First-principles data

- La2Ag2NiO4 (No. 123): DFT (r2SCAN) total spin moment per formula unit 0.00 μB
- neodymium tantalate (No. 4): DFT (r2SCAN) (remark: 4f moments left out) total spin moment per formula unit 0.00 μB
- Cr2CoNi6 (No. 69): DFT (r2SCAN) total spin moment per formula unit 4.29 μB
- NaSbTe2 (No. 15): DFT (r2SCAN) total spin moment per formula unit 0.00 μB
- sodium orthoantimonate (No. 13): r²SCAN+rVV10 total spin moment per formula unit 0.00 μB
- NbMoCo6 (No. 123): DFT-PBEsol total spin moment per formula unit 0.36 μB
- LiTiO2 (No. 141): DFT (r2SCAN) total spin moment per formula unit 0.00 μB
- NiCo2Ge2 (No. 187): r²SCAN+rVV10 (remark: not the ground state) total spin moment per formula unit 2.46 μB
- Sc6Ru7Al16 (No. 225): r²SCAN+rVV10 total spin moment per formula unit 0.00 μB
- GeC4 (No. 88): DFT (r2SCAN) total spin moment per formula unit 0.00 μB
- LiMgGaAlPbBi (No. 143): DFT (r2SCAN) total spin moment per formula unit 0.00 μB
- Tl2CaO4 (No. 63): DFT (r2SCAN) total spin moment per formula unit 0.00 μB
- Y3Pd2In3 (Cmcm): DFT (r2SCAN) total spin moment per formula unit 0.00 μB
- BiNiO2F (No. 9): r²SCAN+rVV10 total spin moment per formula unit 0.00 μB
- CaN4 (No. 139): DFT (r2SCAN) total spin moment per formula unit 0.00 μB
- FePd3 (No. 166): hybrid DFT (HSE06) (remark: doubtful: the cells may be in different spin or electronic states, so their differences needn't come from the stated change) total spin moment per formula unit 4.21 μB
- MnFe6Pt2Co (No. 99): DFT-PBEsol (remark: another spin order may be lower) total spin moment per formula unit 17.72 μB
- orthorhombic cadmium metastannate: r²SCAN+rVV10 total spin moment per formula unit 0.00 μB
- MnSeO4 (Cmcm): r²SCAN+rVV10 (remark: other calculations of this phase find no net moment) total spin moment per formula unit 5.00 μB
- Mg3TaO5 (No. 119): DFT (r2SCAN) total spin moment per formula unit 0.00 μB
- CePd2As2 (No. 139): DFT (r2SCAN) total spin moment per formula unit 0.00 μB
- Co3PdNi3 (No. 146): DFT-PBEsol (remark: another spin order may be lower) total spin moment per formula unit 7.25 μB
- magnesium aluminate (No. 65): DFT (r2SCAN) total spin moment per formula unit 0.00 μB
- Na4NpO5 (No. 87): PBEsol+U (remark: other calculations of this phase find no net moment) total spin moment per formula unit 1.0 μB
- LiNiFeF5 (No. 15): r²SCAN+U total spin moment per formula unit 0.00 μB
- LuAl(BO3)2 (No. 148): hybrid DFT (HSE06) total spin moment per formula unit 0.00 μB
- CdSb2O4 (C2/m): r²SCAN+D4 total spin moment per formula unit 0.00 μB
- TiNi6Pt4ZnAl8 (No. 82): DFT (r2SCAN) total spin moment per formula unit 0.00 μB
- ZnMnSe2 (No. 33): r²SCAN+rVV10 total spin moment per formula unit 0.00 μB
- Cs4TiTe4 (No. 137): DFT-PBE total spin moment per formula unit 0.00 μB
- PtZr4N3 (No. 194): DFT (r2SCAN) total spin moment per formula unit 0.00 μB
- Na4TeBr2 (Cmmm): DFT (r2SCAN) total spin moment per formula unit 0.00 μB